Computed values

| formula | space group | system | functional | result |
|---|---|---|---|---|
| chalcopyrite LiGaTe2 | - | 300 K | r2SCAN+rVV10 | κ_lat (a axis) 5.3 W/m·K; lattice contribution to the b-axis thermal conductivity 5.3 W/m·K; lattice part of the thermal conductivity along c 7.2 W/m·K |
| rubidium sodium thorium sulfide Rb3NaTh2S6 | C2/m, no. 12 | 600 K | r2SCAN+rVV10 | κ_lat (a axis) 0.89 W/m·K; lattice contribution to the b-axis thermal conductivity 0.79 W/m·K; lattice part of the thermal conductivity along c 0.85 W/m·K |
| strontium cerium nitride SrCeN2 | R-3m, no. 166 | 300 K | r²SCAN | lattice thermal conductivity 6.4 W/m·K; phonon thermal conductivity of the isotopically pure crystal 6.5 W/m·K; phonon thermal conductivity κ_ph in grains of size 100 nm 4.8 W/m·K; lattice thermal diffusivity (D_lat) 3.0 mm²/s; constant-volume volumetric heat capacity ρc_v 2.15 MJ/(m³ K); heat-capacity-weighted phonon–phonon linewidth in per cent of frequency 3.5 |
| cesium gold sulfide Cs4Au6S5 | P31m, no. 157 | 300 K | r2SCAN+rVV10 | κ_lat (a axis) 0.54 W/m·K; lattice contribution to the b-axis thermal conductivity 0.54 W/m·K; lattice part of the thermal conductivity along c 0.40 W/m·K |
| strontium zirconium oxide Sr2Zr3O8 | C2/m, no. 12 | 600 K | r²SCAN | lattice thermal conductivity 3.3 W/m·K; phonon thermal conductivity of the isotopically pure crystal 3.3 W/m·K; phonon thermal conductivity κ_ph in grains of size 100 nm 2.5 W/m·K; lattice thermal diffusivity (D_lat) 1.3 mm²/s; constant-volume volumetric heat capacity ρc_v 2.52 MJ/(m³ K); heat-capacity-weighted phonon–phonon linewidth in per cent of frequency 4.8 |
| MgAl3SiO6(BO3) | Pnma | at 600 K | r²SCAN | lattice thermal conductivity 5.8 W/m·K; phonon thermal conductivity of the isotopically pure crystal 5.9 W/m·K; phonon thermal conductivity κ_ph in grains of size 100 nm 4.6 W/m·K; lattice thermal diffusivity (D_lat) 1.8 mm²/s; constant-volume volumetric heat capacity ρc_v 3.24 MJ/(m³ K); heat-capacity-weighted phonon–phonon linewidth in per cent of frequency 2.1 |
| SrMn(PO4)2 | P-3, no. 147 | 300 K | r2SCAN+U | lattice thermal conductivity 2.8 W/m·K; phonon thermal conductivity of the isotopically pure crystal 2.8 W/m·K; phonon thermal conductivity κ_ph in grains of size 100 nm 2.5 W/m·K; lattice thermal diffusivity (D_lat) 1.2 mm²/s; constant-volume volumetric heat capacity ρc_v 2.31 MJ/(m³ K); heat-capacity-weighted phonon–phonon linewidth in per cent of frequency 3.4 |
| cobalt niobium oxide CoNbO4 | C2/m, no. 12 | 600 K | r2SCAN+U | κ_lat (a axis) 11 W/m·K; lattice contribution to the b-axis thermal conductivity 15 W/m·K; lattice part of the thermal conductivity along c 11 W/m·K |
| LaCuO3 | Ama2 | at 600 K | r²SCAN | κ_lat (a axis) 6.2 W/m·K; lattice contribution to the b-axis thermal conductivity 4.3 W/m·K; lattice part of the thermal conductivity along c 3.8 W/m·K |
| ZnSnSbP | I2_12_12_1, no. 24 | 300 K | r2SCAN+rVV10 | κ_lat (a axis) 13 W/m·K; lattice contribution to the b-axis thermal conductivity 15 W/m·K; lattice part of the thermal conductivity along c 11 W/m·K |
| Ho2Te4O11 | C2/c | at 300 K | r²SCAN | lattice thermal conductivity 2.5 W/m·K; phonon thermal conductivity of the isotopically pure crystal 2.5 W/m·K; phonon thermal conductivity κ_ph in grains of size 100 nm 1.8 W/m·K; lattice thermal diffusivity (D_lat) 1.1 mm²/s; constant-volume volumetric heat capacity ρc_v 2.28 MJ/(m³ K); heat-capacity-weighted phonon–phonon linewidth in per cent of frequency 2.4 |
| Y2MgMnO6 | P21/c | at 300 K | r2SCAN+U | lattice thermal conductivity 7.2 W/m·K; phonon thermal conductivity of the isotopically pure crystal 7.2 W/m·K; phonon thermal conductivity κ_ph in grains of size 100 nm 4.5 W/m·K; lattice thermal diffusivity (D_lat) 2.5 mm²/s; constant-volume volumetric heat capacity ρc_v 2.88 MJ/(m³ K); heat-capacity-weighted phonon–phonon linewidth in per cent of frequency 1.6 |
| strontium cobalt ruthenium oxide Sr2CoRuO6 | C2/m, no. 12 | 300 K | r2SCAN+U | lattice thermal conductivity 4.3 W/m·K; phonon thermal conductivity of the isotopically pure crystal 4.3 W/m·K; phonon thermal conductivity κ_ph in grains of size 100 nm 3.6 W/m·K; lattice thermal diffusivity (D_lat) 1.5 mm²/s; constant-volume volumetric heat capacity ρc_v 2.81 MJ/(m³ K); heat-capacity-weighted phonon–phonon linewidth in per cent of frequency 2.7 |
| Al2TeSe2 | I4_1md, no. 109 | 600 K | r2SCAN+rVV10 | lattice thermal conductivity 1.8 W/m·K; phonon thermal conductivity of the isotopically pure crystal 1.8 W/m·K; phonon thermal conductivity κ_ph in grains of size 100 nm 1.1 W/m·K; lattice thermal diffusivity (D_lat) 1.2 mm²/s; constant-volume volumetric heat capacity ρc_v 1.43 MJ/(m³ K); heat-capacity-weighted phonon–phonon linewidth in per cent of frequency 2.6 |
| BaGeN2 | Cmce | at 300 K | r²SCAN | lattice thermal conductivity 3.4 W/m·K; phonon thermal conductivity of the isotopically pure crystal 3.4 W/m·K; phonon thermal conductivity κ_ph in grains of size 100 nm 2.7 W/m·K; lattice thermal diffusivity (D_lat) 1.7 mm²/s; constant-volume volumetric heat capacity ρc_v 1.96 MJ/(m³ K); heat-capacity-weighted phonon–phonon linewidth in per cent of frequency 2.3 |
| TlNbOBr4 | C2 | at 300 K | r2SCAN+rVV10 | lattice thermal conductivity 0.97 W/m·K; phonon thermal conductivity of the isotopically pure crystal 0.98 W/m·K; phonon thermal conductivity κ_ph in grains of size 100 nm 0.88 W/m·K; lattice thermal diffusivity (D_lat) 0.68 mm²/s; constant-volume volumetric heat capacity ρc_v 1.42 MJ/(m³ K); heat-capacity-weighted phonon–phonon linewidth in per cent of frequency 5.9 |